Formula; Space group; Method; Result
Ca2SiO3Cl2; I4/m, No. 87; r2SCAN; spontaneous polarisation 0.0 μC/cm²
Bi3ZrNbO9; P2_1, No. 4; r2SCAN; "spontaneous polarisation 55.6 μC/cm²; switching barrier upper bound 33.0 meV/atom; polar well depth upper bound 33.0 meV/atom; ideal switching field upper bound 10.2 MV/cm; non-polar reference's energy above the crystal 33.0 meV/atom"